First-principles data

Formula & Symmetry & Functional & Result \\
\hline
PtCo3Si4 & R3 & DFT (PBEsol) & volume of the unit cell (hexagonal axes) 275.3 Å³; number of formula units Z 3 \\
NiAs-type ScTe & - & optB88-vdW & cell volume (Z = 2) 103.6 Å³; volume per atom 25.90 Å³ \\
galena (PbS) & - & DFT (r2SCAN) & unit cell volume (8 atoms) 212.5 Å³ \\
triclinic Cs₃CoFe₃O₈ & P1 & r²SCAN+U & unit cell volume 287.6 Å³; number of formula units Z 1 \\
tetragonal CuNi₂Sn & P4/mmm & DFT (r2SCAN) & unit cell volume 51.78 Å³; number of formula units Z 1; volume per atom 12.95 Å³ \\
tetragonal Nb₂RhZn & P4/mmm & DFT (r2SCAN) & unit cell volume 62.56 Å³; number of atoms in the cell 4 \\
trigonal In₂Si & P3̄ & DFT (r2SCAN) & unit cell volume (72 atoms) 1742 Å³; volume per atom 24.19 Å³ \\
Ni3Pt5Si4 & C2 & DFT (PBEsol) & unit-cell volume (24 atoms) 339.3 Å³; volume per atom 14.14 Å³ \\
SnSSe & C2/c & r²SCAN+D3(BJ) & unit cell volume 592.8 Å³; number of formula units Z 8 \\
L12 Pt₃Sn & Pm3̄m & hybrid DFT (HSE06) & unit cell volume (4 atoms) 64.70 Å³ \\
orthorhombic CoPd₂ & Pnma & DFT (PBEsol) & unit-cell volume 160.5 Å³; number of formula units Z 4 \\
BeV2O6 & C222 & DFT (PBE) & cell volume (Z = 2) 223.7 Å³ \\
Sr2GaSbO6 & I4/m & DFT (r2SCAN) & volume of the unit cell 244.8 Å³; number of atoms in the cell 20 \\
orthorhombic InGa₂AlP₄ & Amm2 & DFT (PBEsol) & unit cell volume (32 atoms) 685.5 Å³; volume per atom 21.42 Å³ \\
bcc Ti & - & DFT (PBEsol) & unit cell volume (2 atoms) 32.94 Å³; volume per atom 16.47 Å³ \\
orthorhombic Pb₆SeSTe₄ & Cmmm & MACE-MPA-0 (machine-learned potential) & unit-cell volume 799.1 Å³; number of atoms in the cell 24; volume per atom 33.29 Å³ \\
rhombohedral BiSbSe₃ & R3m & r²SCAN+D3(BJ) & volume of the conventional unit cell (hexagonal axes) 419.8 Å³; number of atoms in the cell 15; volume per atom 27.98 Å³ \\
NaNi3O6 & Cm & r²SCAN+U & cell volume V (20 atoms) 230.2 Å³ \\
orthorhombic Li₃IrH₄ & Cmcm & DFT (r2SCAN) & cell volume 295.0 Å³; number of atoms in the cell 32 \\
hexagonal OsCl₃ & P6₃/mcm & r²SCAN+rVV10 & cell volume 179.1 Å³; number of formula units Z 2; volume per atom 22.39 Å³ \\
hexagonal Al₂SeS & P6₃mc & PET-OMat-S+D3(BJ) (machine-learned potential) & unit cell volume 183.6 Å³; number of formula units Z 2 \\
monoclinic TaWCo₄B₂ & P2₁/m & DFT (r2SCAN) & unit cell volume (Z = 2) 168.3 Å³ \\
trigonal SrH & P3̄m1 & HSEsol & cell volume (4 atoms) 101.2 Å³ \\
GaVO4 & Cmcm & r²SCAN+U & volume of the conventional unit cell 275.0 Å³; number of atoms in the cell 24; volume per atom 11.46 Å³ \\
tetragonal GaAl₄N₂As₃ & I4̄m2 & SG4 & volume of the unit cell 333.1 Å³; number of atoms in the cell 20 \\
trigonal B₂NAs & P3m1 & PET-OMat-S (machine-learned potential) & unit cell volume 39.67 Å³; number of formula units Z 1 \\
monoclinic In₄GaSb₂As₃ & Cm & MACE-MPA-0 (machine-learned potential) & unit cell volume 619.0 Å³; number of formula units Z 2; volume per atom 30.95 Å³ \\
rhombohedral Co₃Cu₂AgIn₂ & R3m & DFT (r2SCAN) & unit cell volume (hexagonal axes) 350.6 Å³; number of formula units Z 3 \\
cubic NiAl₂ & Fm3̄m & DFT (r2SCAN) & volume of the conventional unit cell 178.8 Å³; number of formula units Z 4; volume per atom 14.90 Å³ \\
tetragonal Fe₂WTe₄ & I4̄2m & DFT (r2SCAN) & unit cell volume (Z = 2) 423.6 Å³ \\
trigonal In₂AlP₃ & P3m1 & DFT (PBE) & unit cell volume (Z = 1) 148.6 Å³ \\
monoclinic Y₂Co₂In & C2/c & DFT (PBEsol) & cell volume 383.0 Å³; number of formula units Z 4 \\